Simulation summary

calcium yttrium vanadium oxide (CaYV2O6) (space group P2_1) by r²SCAN+U => elastic stiffness constant C46 -2.3 GPa
AgGa5S8 (space group P-42m) by r2SCAN meta-GGA => rms displacement of Ag along c at 298 K 0.121 angstrom, root-mean-square displacement of silver perpendicular to the c axis at 298 K 0.173 angstrom, rms displacement of Ga along c at 298 K 0.103 angstrom, root-mean-square displacement of gallium perpendicular to the c axis at 298 K 0.095 angstrom, rms displacement of S along c at 298 K 0.100 angstrom, root-mean-square displacement of sulfur perpendicular to the c axis at 298 K 0.101 angstrom
rhombohedral BaTiO3(11-20)/monoclinic TiS3(001) interface by r²SCAN+rVV10 with HSE06 band edges => E_v(BaTiO3) - E_v(TiS3) -1.26 eV, E_c(BaTiO3) - E_c(TiS3) 1.32 eV
(001) Ba3LiNb4O15Ru surface (space group P-1) by r2SCAN meta-GGA => γ_surf 1.0 J/m²
Li-Mo-Fe-Al compound LiMoFeAl (space group F-43m) by r2SCAN meta-GGA => Drude plasma frequency 1.36 eV, root-mean-square Fermi velocity 4.40 ×10⁵ m/s, λ × ρ_0 120 ×10⁻¹⁶ Ω m²
Ag2CoCl4 (space group I-42m) by r²SCAN+U+rVV10 => electron mass m* in the basal (ab) plane 15 m0
tetragonal ZnGa2Se4(100)/tetragonal ZnP2(001) interface by r²SCAN+rVV10 => work of separation 0.373 J/m², shortest interatomic distance across the interface 2.35 angstrom, interfacial dipole 0.583 eV
C13H10BrNO (space group P2_1) by r²SCAN+rVV10 => conduction-band density-of-states effective mass 4.6 m0, conduction band effective density of states N_c at 300 K 2.5e+20 per cm³, energy distance from the lowest conduction band to the next 0.00 eV, effective hole mass 4.2 m0, valence band DOS mass 9.2 m0, VB effective density of states at 300 K 7e+20 per cm³
Sc3Hf2NbN6 (space group C2/m), (010) surface, 9.4 Å film by r2SCAN meta-GGA => E_vac − E_F 2.9 eV
ruarsite (AsRuS) (space group P2_1/c), holes by HSE06 + SOC => thermopower S with 1e+18 carriers/cm³ at 300 K 586 μV K⁻¹, thermopower S with 1e+19 carriers/cm³ at 300 K 391 μV K⁻¹, thermopower S with 1e+20 carriers/cm³ at 300 K 217 μV K⁻¹, thermopower S with 1e+21 carriers/cm³ at 300 K 91 μV K⁻¹
AsInSZn (space group R3m) by r2SCAN meta-GGA => formation enthalpy -0.6 eV per atom
strontium copper antimonide (SrCuSb2) (space group P4/nmm) by PET-OMat-S (machine-learned potential) => volume 27 Å³/atom
rubidium gold oxide (Rb4Au2O) (space group I4/mmm) by r2SCAN meta-GGA => modulus of rigidity 6.1 GPa, tensile modulus 15.9 GPa, Poisson's ratio σ 0.31, density ρ 4.82 g cm⁻³, bulk modulus 14.0 GPa, A_U 2.1
potassium yttrium neptunium selenide (K2YNpSe4) (space group P2/m) by r²SCAN+rVV10 => electron effective mass m_e* along the b direction 0.35 m0, electron m* at 7° relative to the a axis 0.57 m0, electron effective mass at 7° from the normal to the ab plane 0.77 m0
niobium oxide (NbO2) (space group I4_1/amd) by r2SCAN meta-GGA => density ρ 5.851 g cm⁻³, mean nearest-neighbour distance 2.007 angstrom, unit-cell edge length a 4.014 angstrom, lattice parameter c 8.802 angstrom, minimum Nb–neighbor distance d_min 2.007 angstrom; vs experiment: NbO2 (I41/a): density = 5.9 g/cm³ (X-ray)
VPd6Al (space group P4/mmm) by r2SCAN meta-GGA (remark: metallic, and in good metals electrons carry most of the heat) => Pugh ratio (K/G) 2.67, compressional wave velocity 5.20 km/s, transverse elastic wave velocity v_t 2.60 km/s, mean sound velocity v_m 2.92 km/s, θ_D 356 K, minimum lattice thermal conductivity 0.97 W/m·K
K2MnW3O12 (space group R-3m) by r²SCAN+U => average spin moment m_s per Mn site including the moments it induces 3 μB
Ca3Mn2Si3O12 (space group I41/a) by r²SCAN+U => rms displacement of Ca along c at 298 K 0.076 angstrom, root-mean-square displacement of calcium perpendicular to the c axis at 298 K 0.079 angstrom, rms displacement of Mn along c at 298 K 0.062 angstrom, root-mean-square displacement of manganese perpendicular to the c axis at 298 K 0.064 angstrom, rms displacement of Si along c at 298 K 0.062 angstrom, root-mean-square displacement of silicon perpendicular to the c axis at 298 K 0.066 angstrom
ordered Hf0.5Ti0.5N (space group Pmmn) by DFT (PBEsol) => electronic DOS in a window of about ±0.2 eV centered on the Fermi energy 0.358 states/eV per atom, Hill-averaged shear modulus G_H 178.3 GPa, VRH-averaged elastic modulus E 440.9 GPa, VRH Poisson's ratio 0.236, longitudinal wave velocity of the polycrystalline aggregate 7.145 km/s, transverse wave speed c_T in a polycrystalline solid 4.199 km/s
calcium platinum germanide (Ca2Pt6Ge3) (space group P-62m) by r2SCAN meta-GGA => unscreened free-electron (Drude) plasma energy 3.39 eV, minimum unscreened plasma energy over polarizations 3.05 eV, lowest plasmon energy ħω_pl 12.91 eV, plasmonic figure of merit −ε′/ε″ at 633 nm 0.00, α_s (opaque sample) 44 %, T_vis of a 10 nm film 27 %
Gd6O12Te (space group R-3) by r2SCAN meta-GGA => average spin moment m_s per Gd site including the moments it induces 7 μB
Li2Mn2Te3 (space group P-3m1) by r²SCAN+rVV10 => net magnetization μ₀M with unconstrained spin directions 0.00 T, net magnetic moment per magnetic atom with unconstrained spin directions 0.00 μB
awaruite (FeNi3) by r2SCAN meta-GGA => Bader volume averaged over Fe sites 10.1 Å³, Bader volume averaged over Ni sites 11.1 Å³
Lu3O4S3Sc (space group Amm2) by r2SCAN meta-GGA => static k value 21
calcium phosphide (Ca3P4) (space group Fdd2) by HSE06 hybrid DFT => computed direct gap E_g^dir 1.73 eV, computed band-gap energy (incl. SOC) 1.47 eV
Ti-Fe-Zn compound TiFeZn (space group I4mm) by r2SCAN meta-GGA => interband ε_2 at 0.5 eV 9.5, interband ε_2 at 0.75 eV 27, interband ε_2 at 1 eV 29, interband ε_2 at 1.25 eV 25, interband ε_2 at 1.5 eV 22, interband ε_2 at 2 eV 22
gallium aluminum arsenide (Ga2AlAs3) (space group R3), point defect Ge_{Al} (site 1 of 2), 1 in 8 by DFT-LDA (remark: doubtful) => total magnetic moment per cell 0.000 μB, highest spin moment of any atom 0.000 μB
lanthanum magnesium rhodium silicide (LaMgRh2Si2) (space group P-3m1) by r2SCAN meta-GGA => Si 3p orbital occupancy per atom 2.9, centroid of the occupied Si 3p PDOS (E_F = 0) -3.32 eV
barium gallium selenide (BaGa2Se4) (space group Cccm), point defect Se_{Ga} by HSE06 hybrid DFT (remark: further charges may be stable) => (−/2−) level relative to the valence band maximum 2.35 eV, (−/2−) level's depth below the conduction band minimum 0.46 eV, (2−/3−) level relative to the valence band maximum 2.55 eV, (2−/3−) level's depth below the conduction band minimum 0.26 eV
Cs2Cu2P6O18·8H2O (space group P-1) by r²SCAN shifted to the HSE06 gap => RI (long-wavelength limit) 1.50, optical permittivity ε_opt 2.25, refractive index at 589 nm 1.51, birefringence Δn at long wavelengths 0.041, optical birefringence at 589 nm 0.042, constringence 91
copper chromium tin sulfide (CuCrSnS4) (space group Imma), (110) slab, terminated by half a plane of Cu over S by r2SCAN meta-GGA => γ_surf 0.6 J/m²
Pt2Pd2Ni2AlGa (space group Pmmm), 2 + 2 superlattice by DFT-LDA => electronic DOS in a window of about ±0.4 eV centered on the Fermi energy 0.915 states/eV per atom, spin polarization near E_F -9.18 %, highest spin moment of any atom 0.179 μB